Calculated properties

1. Rh4Zn2SnSi (P4/mmm): r2SCAN imaginary part of the interband dielectric function at 3 eV 11, imaginary part of the interband dielectric function at 5 eV 6.0
2. RhCu5Zn2 (Pbam): r2SCAN energy width ΔE of the hyperbolic window 0.00 eV, average interband ε₂ between 800 and 2500 nm 51
3. KNaAmF6 (P-1): r2SCAN mean Bader effective charge QB of K 0.90 e, mean Bader effective charge QB of Na 0.91 e, mean Bader effective charge QB of Am 2.72 e, mean Bader effective charge QB of F -0.76 e
4. CmPSe4 (P-1): r2SCAN+rVV10 shifted to the HSE06 gap computed offset of the absorption onset above the band gap 0.42 eV, absorption threshold for vertical transitions at α = 10 μm⁻¹ 3.02 eV, direct absorption coefficient at 589 nm 0.32 per μm, photovoltaic efficiency limit of a 0.5 μm film from direct optical transitions 14.4 %
5. Cs2GeCl5Br (I4mm): PBEsol (remark: doubtful) directional harmonic mean hole mass ⟨1/mh*⟩⁻¹ 1.384 mₑ
6. Zn(0001) bonded to V-terminated VB2(0001): r2SCAN+rVV10 interfacial cleavage energy 3.53 J/m^2, Wad (capped at 2γ_metal) 1.15 J/m^2, contact angle 0 °, interlayer distance at the interface 2.16 Å
7. Re7CN2 (P6_3/mmc): r2SCAN ρ_calc 18.93 g cm⁻³, signed distance to the hull of all other phases (positive above) 24 meV/atom, cohesive energy 7.07 eV/atom, density of states at the Fermi energy 0.27 per eV per atom
8. Ca3Pd3Tl2Pb (Amm2): r2SCAN minimum Pd–Pb interatomic distance 2.84 Å, minimum Pd–Tl interatomic distance 2.87 Å, minimum Ca–Pd interatomic distance 3.08 Å
9. MgCrF6 (R-3): r2SCAN+U compression modulus 28 GPa
10. MnFeGe (P-3m1): r2SCAN G 56.1 GPa, Young's modulus (Y) 141 GPa, Poisson's ratio σ 0.25, ρ_calc 7.74 g cm⁻³, bulk modulus (K) 86.5 GPa, universal anisotropy factor AU 0.70
11. NiPdSn4 (P4/mmm): r2SCAN main component Vzz of the EFG tensor at Ni -0.60 ×10²¹ V/m², Ni-site field-gradient asymmetry parameter 0.00, Ni NQCC (absolute value) 2.36 MHz, highest NQR transition frequency for Ni 1.18 MHz, main component Vzz of the EFG tensor at Pd 0.71 ×10²¹ V/m², Pd-site field-gradient asymmetry parameter 0.00
12. ordered Ga0.25Al0.75Sb (R3m): PET-MAD-S 1.6 (machine-learned potential) lowest q = 0 optical phonon frequency ν_opt (minus sign if imaginary) 37.59 cm⁻¹
13. LiTl3Te2Se6 (C2/m): r2SCAN+rVV10 volume per atom 26.8 Å3/atom
14. Li6WN4 (P4_2/nmc): r2SCAN E_hull 0.0 meV/atom, cohesive energy 4.24 eV/atom, ρ_calc 4.33 g cm⁻³, SOC-corrected formation energy -0.909 eV/atom
15. CrC6O6 (Pnma): r2SCAN+D4 formation energy -0.77 eV/atom
16. Cs2MnCl6 (Fm-3m), neutral V_Cs center, periodic cell with 36 atoms: r2SCAN computed largest gap near EF 1.487 eV, computed E_gap (HOMO-LUMO) 0.000 eV
17. chalcopyrite MgSiP2: Boltzmann equation in r2SCAN relative coherence contribution to the lattice thermal conductivity at room temperature (BTE, r2SCAN) 1.00 %, anisotropy factor κ_lat(max)/κ_lat(min) at room temperature from the BTE with the r2SCAN meta-GGA 1.02, worst-direction phonon thermal conductivity kph at room temperature (Boltzmann transport, r2SCAN) 26.00 W/(m·K), average relative linewidth ⟨Γ/ω⟩ at room temperature from the r2SCAN phonon Boltzmann equation 0.60 %, average lattice thermal conductivity at room temperature (r2SCAN) 26.38 W/(m·K)
18. CeThSe2 (I41/amd): r2SCAN+rVV10 DOS(EF) (with SOC) 0.78 per eV per atom
19. ordered LiIn0.5Al0.5Se2 (I-4): HSE06 lowest q = 0 optical phonon frequency ν_opt (minus sign if imaginary) 72.97 cm⁻¹
20. SrTcF6 (R-3m): r2SCAN n(Tc 4d) per atom summed over filled states 4.5, technetium 4d band centre (filled states only, valence band top at zero) -3.32 eV, n(F 2p) per atom summed over filled states 5.6, fluorine 2p band centre (filled states only, valence band top at zero) -4.15 eV
21. AgCd2GaSe4 (I-42m), V_Se center: r2SCAN+rVV10 with HSE06 band edges transition level (0/+2) above Ev 0.54 eV, transition level (0/+2) below Ec 0.91 eV
22. Pt3Cu2Al10 (C2/m), neutral Al_Pt center (site 1 of 2), periodic cell with 45 atoms: PBEsol DOS within ~0.4 eV of EF 0.333 states/eV per atom
23. LaNiGa3 (I4mm): r2SCAN G 48.6 GPa, Young's modulus (Y) 124 GPa, Poisson's ratio σ 0.28, ρ_calc 7.21 g cm⁻³, bulk modulus (K) 92.0 GPa, universal anisotropy factor AU 0.19
24. C2H6N4O4PRb (Fdd2): r2SCAN+rVV10 and r2SCAN Froehlich coupling parameter of the electron polaron 12.3, average LO phonon energy 52 meV
25. Rb4La3BiSe8 (R-3m): r2SCAN+rVV10 E_hull 3 meV/atom, cohesive energy 4.30 eV/atom, ρ_calc 5.01 g cm⁻³, SOC-corrected formation energy -1.773 eV/atom
26. t-LiFeO2 (Pna2_1): r2SCAN+U E_hull 12 meV/atom, ρ_calc 3.57 g cm⁻³ [experiment: LiFeO2 (cubic, Fm-3m): density = 4.368 g/cm³ (single crystal)]
27. fergusonite LuTaO4 (C2/c), F_O center, 8f site, fractional coordinates 0.16, 0.29, 0.66: HSE06 donor level (0/+1) above Ev 4.75 eV, donor level (0/+1) below Ec 0.97 eV, acceptor level (-1/0) above Ev 4.92 eV, acceptor level (-1/0) below Ec 0.80 eV
28. Na5B6C6 (P-31m), spin-orbit: if heavy: isotropic Eliashberg theory in r2SCAN isotropic Eliashberg Tc 51.1 K
29. MgTiN2 (Pnma): r2SCAN energy separation ΔE to the next valence band 0.89 eV
30. Fm-3m CaSe(100) on P4mm BaTiO3(110): r2SCAN+rVV10 work of separation (WoS) 0.809 J/m^2, shortest film–substrate distance 2.25 Å, interface dipole potential step ΔV 0.523 eV
31. IBrCl2 (P-1), P = 8 GPa: r2SCAN+D3(BJ) computed minimum direct band gap 1.406 eV
32. YPuBr6 (C2): r2SCAN+rVV10 shifted to the HSE06 gap refractive index approximately perpendicular to (001) at a wavelength of 589 nm 1.78, refractive index at 589 nm for light polarized at 6° to a 1.82, refractive index at 589 nm in a direction 5° from the b axis 1.83